{"compound": "scheelite-type MoBaO₄", "space_group": "No. 88", "system": "temperature: 300, mass of: Ba, mass: 207.2", "method": "Boltzmann equation in the hybrid HSE06, with Ba's mass set to 207.2", "direction-averaged lattice thermal conductivity κ_lat at 300 K from the HSE06 phonon BTE with one element's atomic mass altered [W m⁻¹ K⁻¹]": 1.94, "lattice thermal conductivity along the most conductive direction at 300 K from the Boltzmann transport equation (HSE06, atomic mass of one element changed) [W m⁻¹ K⁻¹]": 2.05, "smallest principal value of the HSE06 BTE lattice thermal conductivity tensor at 300 K with the mass of one element artificially altered [W m⁻¹ K⁻¹]": 1.73, "HSE06 BTE anisotropy factor of κ_lat (max/min over directions) at T = 300 K with the mass of one atomic species changed": 1.18, "isotopically pure κ_lat at 300 K (orientational average, phonon BTE, HSE06, mass substitution on one element) [W m⁻¹ K⁻¹]": 1.96, "HSE06-BTE average phonon linewidth normalized by frequency at 300 K with mass substitution on one element [%]": 2.64}
{"compound": "Li₅HF₄", "space_group": "No. 166", "method": "r2SCAN meta-GGA", "distance between the nearest lithium and fluorine atoms [Å]": 1.99, "distance between the nearest lithium and hydrogen atoms [Å]": 2.01}